Zn₂MgLi₃N₃ [Imm2, no. 44] / HSE06 / total magnetic moment per formula unit 0.00 Bohr magnetons
Ni₃Ce₇ [P6₃mc, no. 186] / r2SCAN+D4 (remark: in its own antiferromagnetic order) / total spin moment 0.00 μB per formula unit
IrFe₂Rh₆Ti₃ [C2/m, no. 12] / PBEsol (remark: another spin order may be lower) / total spin moment 4.61 μB/formula unit
Al₃Tc₂ [P-3m1, no. 164] / r2SCAN+rVV10 / net moment 0.00 μB/formula unit
Ti2NiB2 [Cmmm] / r2SCAN (remark: the magnetic order is undecided) / magnetic moment per formula unit 0.00 μB
PtCo₂V [I-4m2, no. 119] / r2SCAN / magnetic moment 2.14 μB per formula unit
L12 PtCo₃ / r2SCAN / magnetic moment 6.38 μB/formula unit
Ga₂Mn [I4/mmm, no. 139] / r2SCAN / magnetic moment 3.25 μB per formula unit
MoNBr₂ [Ama2, no. 40] / r2SCAN+U+rVV10 (remark: the magnetic order is undecided) / magnetic moment 1.0 μB/formula unit
Zr₂PCl₂ [R-3m, no. 166] / LDA / net magnetic moment 0.00 μB per formula unit
Nb₄BeLi₂O₈ [R-3m, no. 166] / r2SCAN / magnetic moment per formula unit 0.00 μB
SnCo₄Mn₂Ge [R-3m, no. 166] / r2SCAN / net magnetic moment 10.15 μB/formula unit
Au2InAl2 [I4/mmm] / r2SCAN / total magnetic moment per formula unit 0.00 μB
InCd₂CuSe₄ [Cm, no. 8] / r2SCAN+rVV10 / total magnetic moment 0.00 μB/formula unit
half-Heusler SnIrMn / optB86b-vdW (remark: in its own antiferromagnetic order) / total spin moment per formula unit 0.00 μB
TaO₂F [Pc, no. 7] / r2SCAN+rVV10 / magnetic moment per formula unit 0.00 μB
CoRh2Zn [P4/mmm] / r2SCAN / net moment per formula unit 3.70 μB
cubic perovskite TaNaO₃ / r2SCAN / magnetic moment 0.00 μB/formula unit
Co2CrBr6 [Pnn2] / r2SCAN+U+rVV10 / net magnetic moment 0.00 μB per formula unit
ZnCo₂Fe₂ [R-3m, no. 166] / r2SCAN / magnetic moment per formula unit 8.86 μB
CoGeTeO₆ [Cm, no. 8] / r2SCAN+U / total spin moment 0.00 μB/formula unit
MoK₂Cl₆ [C2/m, no. 12] / r2SCAN+U+rVV10 / magnetic moment 0.00 μB per formula unit
Heusler SnCo₂Ti [Fm-3m, no. 225] / PBEsol / total spin moment per formula unit 1.99 μB
TiDySbO₆ [P312, no. 149] / r2SCAN+rVV10 (remark: 4f moments left out) / magnetic moment 0.00 μB per formula unit
Zn₂MgCl₆ [I2₁2₁2₁, no. 24] / rev-vdW-DF2 / net magnetic moment 0.00 μB/formula unit
Sn₂Zn₉Ni₁₂Ge [Pmm2, no. 25] / r2SCAN / magnetic moment 0.00 μB/formula unit
SrH₂ [P4/nmm, no. 129] / r2SCAN / magnetic moment per formula unit 0.00 μB
LiY2ZrON3 [R3m] / r2SCAN+rVV10 / magnetic moment 0.00 μB per formula unit
FeHPO₃ [C2/m, no. 12] / r2SCAN+U / net magnetic moment 0.00 μB/formula unit
olivine FeLiPO₄ / r2SCAN+U / net magnetic moment 0.00 μB per formula unit
B27 FeB / PBE / net magnetic moment 1.14 μB per formula unit
RbYSnF6 [P21/m] / r2SCAN / total magnetic moment 0.00 μB/formula unit